When BaCaMg2Ag4 (R-3m, No. 166) is calculated with r2SCAN, the absolute value of the nuclear quadrupole coupling constant of calcium is 1.45 MHz, the highest-frequency Ca NQR line is 0.310 MHz, the electric field gradient V_zz at Mg is 2.27 ×10²¹ V/m², the (V_xx − V_yy)/V_zz at the Mg site is 0.00, the absolute value of the nuclear quadrupole coupling constant of magnesium is 10.9 MHz and the highest-frequency Mg NQR line is 3.28 MHz.
When GaZrS (P4/nmm, No. 129) is calculated with r2SCAN, the absolute value of the nuclear quadrupole coupling constant of zirconium is 3.08 MHz, the highest-frequency Zr NQR line is 0.923 MHz, the electric field gradient V_zz at S is -2.87 ×10²¹ V/m², the (V_xx − V_yy)/V_zz at the S site is 0.00, the absolute value of the nuclear quadrupole coupling constant of sulfur is 4.81 MHz and the highest-frequency S NQR line is 2.41 MHz.
We ran r2SCAN on BaCu3Al2 (Cmcm, No. 63) and found that its absolute value of the nuclear quadrupole coupling constant of aluminum is 2.76 MHz and its highest-frequency Al NQR line is 0.813 MHz.
We ran r2SCAN on CaAl2Ge2 (P-3m1, No. 164) and found that its absolute value of the nuclear quadrupole coupling constant of aluminum is 1.08 MHz, its highest-frequency Al NQR line is 0.324 MHz, its electric field gradient V_zz at Ge is 0.46 ×10²¹ V/m², its (V_xx − V_yy)/V_zz at the Ge site is 0.00, its absolute value of the nuclear quadrupole coupling constant of germanium is 2.19 MHz and its highest-frequency Ge NQR line is 0.366 MHz.
We ran r²SCAN+rVV10 on Ba2RuZnN (P4/mmm, No. 123) and found that its absolute value of the nuclear quadrupole coupling constant of ruthenium is 245 MHz, its highest-frequency Ru NQR line is 73.6 MHz, its electric field gradient V_zz at Zn is -3.06 ×10²¹ V/m², its (V_xx − V_yy)/V_zz at the Zn site is 0.00, its absolute value of the nuclear quadrupole coupling constant of zinc is 9.01 MHz and its highest-frequency Zn NQR line is 2.70 MHz.
We ran r²SCAN+rVV10 on PdTiTe2 (P21/c, No. 14) and found that its absolute value of the nuclear quadrupole coupling constant of titanium is 20.2 MHz and its highest-frequency Ti NQR line is 3.95 MHz.
When Mg2PtCu (Pmmm, No. 47) is calculated with r2SCAN, the absolute value of the nuclear quadrupole coupling constant of copper is 7.29 MHz and the highest-frequency Cu NQR line is 3.66 MHz.
When C7H16F3NO3S (P-1, No. 2) is calculated with r²SCAN+rVV10, the absolute value of the nuclear quadrupole coupling constant of sulfur is 4.28 MHz and the highest-frequency S NQR line is 2.24 MHz.
We ran r²SCAN+U on SrMnO3 (P63mc) and found that its absolute value of the nuclear quadrupole coupling constant of manganese is 16.9 MHz, its highest-frequency Mn NQR line is 5.07 MHz, its electric field gradient V_zz at O is -6.51 ×10²¹ V/m², its (V_xx − V_yy)/V_zz at the O site is 0.14, its absolute value of the nuclear quadrupole coupling constant of oxygen is 4.03 MHz and its highest-frequency O NQR line is 1.20 MHz.
When Sr2ZnBi5 (I4mm, No. 107) is calculated with r²SCAN+rVV10, the absolute value of the nuclear quadrupole coupling constant of zinc is 15.0 MHz and the highest-frequency Zn NQR line is 4.50 MHz.
When CoGaAl (Pnma, No. 62) is calculated with r2SCAN, the absolute value of the nuclear quadrupole coupling constant of gallium is 52.1 MHz, the highest-frequency Ga NQR line is 27.8 MHz, the electric field gradient V_zz at Al is 4.62 ×10²¹ V/m², the (V_xx − V_yy)/V_zz at the Al site is 0.65, the absolute value of the nuclear quadrupole coupling constant of aluminum is 16.4 MHz and the highest-frequency Al NQR line is 4.60 MHz.
We ran r2SCAN on Am(OH)3 (P63/m, No. 176) and found that its absolute value of the nuclear quadrupole coupling constant of hydrogen is 0.314 MHz and its highest-frequency H NQR line is 0.236 MHz.
We ran r2SCAN on SrIr2B2 (Fddd) and found that its absolute value of the nuclear quadrupole coupling constant of boron is 1.20 MHz and its highest-frequency B NQR line is 0.687 MHz.
When cobalt dititanate (C2/c, No. 15) is calculated with r²SCAN+U, the absolute value of the nuclear quadrupole coupling constant of titanium is 8.56 MHz and the highest-frequency Ti NQR line is 1.76 MHz.
We ran r2SCAN on LaGaV2O8 (P-3m1, No. 164) and found that its absolute value of the nuclear quadrupole coupling constant of gallium is 9.67 MHz, its highest-frequency Ga NQR line is 4.84 MHz, its electric field gradient V_zz at V is 2.35 ×10²¹ V/m², its (V_xx − V_yy)/V_zz at the V site is 0.00, its absolute value of the nuclear quadrupole coupling constant of vanadium is 2.96 MHz and its highest-frequency V NQR line is 0.634 MHz.
We ran r2SCAN on Sr2Ag3In4Ge (P-4m2, No. 115) and found that its absolute value of the nuclear quadrupole coupling constant of germanium is 30.1 MHz and its highest-frequency Ge NQR line is 5.02 MHz.